With HSE06, we obtain for tetragonal AgInSnTe4 [I-4, tetragonal] a calculated direct band gap of 1.31 eV, a calculated band gap including spin-orbit coupling of 1.00 eV and a calculated Eg^dir (with SOC) of 1.00 eV. Calculations on tetragonal Sr2IrPt3Sb4 [P-4m2, tetragonal] with r2SCAN yield a V/N of 23 Å3/atom. With r2SCAN, we obtain for orthorhombic Hf6Co5Pt [Cmmm, orthorhombic] a V/N of 16 Å3/atom. Calculations on hole-type charge carriers in half-Heusler YNiSb with HSE06 with spin–orbit coupling yield a Seebeck coefficient S at T = 600 K and doping concentration 1e+18 cm⁻³ of 151 μV/K, a Seebeck coefficient S at T = 600 K and doping concentration 1e+19 cm⁻³ of 287 μV/K, a Seebeck coefficient S at T = 600 K and doping concentration 1e+20 cm⁻³ of 141 μV/K and a Seebeck coefficient S at T = 600 K and doping concentration 1e+21 cm⁻³ of 50 μV/K. With LDA, we obtain for hexagonal BaAgSi [P63/mmc, hexagonal] (remark: doubtful: it includes the strain energy of another functional's geometry) a formation energy per atom of -0.3 eV/atom. With GW (G0W0@r2SCAN), we obtain for Ba2ZnO3 [C2/c] a calculated direct band gap of 4.87 eV, a QP renormalization factor Z_VBM of 0.76, a CBM quasiparticle weight Z of 0.83, a calculated band gap including spin-orbit coupling of 4.87 eV and a calculated Eg^dir (with SOC) of 4.87 eV. Calculations on orthorhombic CoGe2 (cobalt digermanide) [Pnnm, orthorhombic] with r2SCAN+rVV10 yield a density of states within about 0.2 eV of the Fermi energy of 0.413 states/eV per atom. With full matrix elements in PBEsol, on HSE06's bands, we obtain for half-Heusler ScAuSn a hole mobility μh (full matrix elements) of 720 cm² V⁻¹ s⁻¹. With LDA, we obtain for Mn2Rh3Sb [P-3m1] a total magnetic moment per atom of 1.5 μ_B/atom. With HSE06+D3(BJ), we obtain for SnO [Pmn21] (-0.5% biaxial strain in the (100) plane) a CBM effective mass of 0.30 m₀. With mBEEF, we obtain for L10 NiPd [P4/mmm, tetragonal] (remark: doubtful) a density of states within about 0.4 eV of the Fermi energy of 1.145 states/eV per atom and a largest on-site spin moment of 0.966 μ_B. With r2SCAN, we obtain for tetragonal LaGa5 [I4/mmm, tetragonal] a L* of 82, an a* value of 2, a color parameter b* of 1 and a chroma (C*ab) of 3. Calculations on a substitutional Se impurity at the Sb site (Se(Sb)) in half-Heusler yttrium platinum antimonide (defect formation energy minimized over growth conditions) with r2SCAN with HSE06 band edges (remark: further charges may be stable) yield a formation energy ΔEf with the Fermi level at the center of the bandgap of 1.65 eV. With r2SCAN, we obtain for Sc2PtB6 [Pbam] a real part of the dielectric function at 633 nm of 5.8 and an ε″(633 nm) of 13. Calculations on monoclinic Cs3La2ScSe6 [C2/m, monoclinic] with r2SCAN with spin–orbit coupling yield a r2SCAN+SOC band gap of 2.10 eV. With r2SCAN, we obtain for orthorhombic Ag2GaSbS4 [Pmn21, orthorhombic] (300 K) a lattice thermal conductivity κL of an individual 100 nm crystallite along the a axis of 0.87 W m-1 K-1, an intragranular κ_lat along the b axis (grain size 100 nm) of 0.47 W m-1 K-1 and a grain-interior phonon thermal conductivity parallel to c at 100 nm grain size of 0.68 W m-1 K-1. Calculations on tetragonal YNiP2 [I-4m2, tetragonal] with r2SCAN yield an imaginary part of the interband dielectric function at 3 eV of 11 and an imaginary part of the interband dielectric function at 5 eV of 8.5. Calculations on monoclinic Rb2Ag(CO3)2 [C2/m, monoclinic] with r2SCAN yield a spacing between the uppermost valence band and the next one of like spin of 0.54 eV. Calculations on orthorhombic La3InTe6 [Cmc21, orthorhombic] with r2SCAN+rVV10 shifted to the HSE06 gap yield a long-wavelength refractive index of 2.90, an electronic dielectric constant of 8.41, a real refractive index (589 nm) of 3.52, a long-wavelength birefringence of 0.101, a Δn(589 nm) of 0.245 and a direct absorption edge (α = 1 μm⁻¹) of 1.80 eV. With r2SCAN, we obtain for orthorhombic Y3Pt3In2Sn [Amm2, orthorhombic] a L* of 75, an a* value of 1, a color parameter b* of 0.00 and a chroma (C*ab) of 1. Calculations on cubic Ra2CoMoO6 [Fm-3m, cubic] with r2SCAN+U yield an EFG tensor eigenvalue Vzz for Ra of 0.57 ×10²¹ V/m², a Ra-site field-gradient asymmetry parameter of 0.01, an EFG tensor eigenvalue Vzz for Co of 9.01 ×10²¹ V/m², a Co-site field-gradient asymmetry parameter of 0.00, a magnitude of the Co quadrupole coupling constant of 91.5 MHz and a highest NQR transition frequency for Co of 19.6 MHz. With r2SCAN+U, we obtain for rhombohedral BiNi2ScO6 [R3, rhombohedral] a bandgap pressure coefficient αP of 2.9 meV/GPa, a calculated bandgap volume deformation potential αV of -0.49 eV, a calculated volume deformation potential of the minimum direct band gap of -0.69 eV, a volume scaling exponent of the magnetic moment of 0.10 and a hydrostatic bulk modulus of 171 GPa. With SCAN+rVV10, we obtain for V2MoAl [P42/mmc] (remark: doubtful: it includes the strain energy of another functional's geometry) a formation energy per atom of -0.2 eV/atom. Calculations on monoclinic SrTeO3 (strontium tellurite) [C2, monoclinic] with r2SCAN yield an energy above hull (E_hull) of 0.0 meV per atom, a crystal binding energy relative to isolated atoms of 4.62 eV/atom, a ρ of 4.84 g/cm3 and a ΔHf (incl. SOC) of -2.094 eV/atom. When SrTeO3 (phase not stated) is measured, the density is 4.82 g/cm³. With HSE06, we obtain for rhombohedral LaRuGe2 [R-3m, rhombohedral] a formation energy per atom of -0.7 eV/atom. With r2SCAN, we obtain for orthorhombic CsTlCdF6 [Imma, orthorhombic] an average Bader volume of Cs of 42.0 Å³, an average Bader volume of Tl of 15.2 Å³, an average Bader volume of Cd of 14.5 Å³ and an average Bader volume of F of 17.3 Å³. With r2SCAN+U, we obtain for monoclinic VOF (vanadium(III) oxyfluoride) [P2/m, monoclinic] a density of states effective mass for electrons of 1.7 m₀, a conduction band effective density of states Nc at room temperature of 5.6e+19 cm^-3, a ΔE to next CB (same spin) of 0.03 eV, a spin splitting between the conduction band edges of 1.22 eV, an effective hole mass of 1.7 m₀ and a hole DOS effective mass of 1.1 m₀. With PBEsol, we obtain for tetragonal SrAgZnSi2 [I-4m2, tetragonal] a minimum optical phonon frequency ω_min at the Γ point (imaginary modes negative) of 82.55 cm^-1, a phonon-induced electrical resistivity parallel to the basal plane at room temperature of 12.91 μΩ cm, a phonon contribution to the c-axis resistivity at room temperature of 16.04 μΩ cm, an electron-phonon mass enhancement parameter λ of 0.287 and a mean free path le of conduction electrons at room temperature of 14.58 nm. With BEEF-vdW, we obtain for a neutral Pt vacancy (V(Pt)) (site 4 of 5) in tetragonal MnPt14Pd [P4/mmm, tetragonal] (32 atoms/cell) (remark: doubtful) a total spin magnetic moment of the cell of 8.732 μ_B. With r2SCAN, we obtain for CaLuNi2Al4 [Amm2] an imaginary part of the interband dielectric function at 0.5 eV of 69, an imaginary part of the interband dielectric function at 0.75 eV of 37, an imaginary part of the interband dielectric function at 1 eV of 24, an imaginary part of the interband dielectric function at 1.25 eV of 19, an imaginary part of the interband dielectric function at 1.5 eV of 19 and an imaginary part of the interband dielectric function at 2 eV of 17. Calculations on triclinic V2Ni5Pt2 [P-1, triclinic] with r2SCAN yield a bare plasma frequency ωpl of 2.19 eV, a vF,rms of 1.58 ×10⁵ m/s, a product of electrical resistivity ρ and carrier mean free path λ of 18.0 ×10⁻¹⁶ Ω m², a smallest intraband plasma frequency of 2.05 eV, an ωp,max of 2.31 eV and a product of bulk resistivity and mean free path (ρ0λ) along the optimal axis of 16.2 ×10⁻¹⁶ Ω m². Calculations on tetragonal Ba2Pd4CuGe3 [P-4m2, tetragonal] with r2SCAN yield a reflectance at 450 nm of 34 %, a reflectance at 550 nm of 51 %, a reflectance at 633 nm of 56 % and a reflectance at 650 nm of 57 %.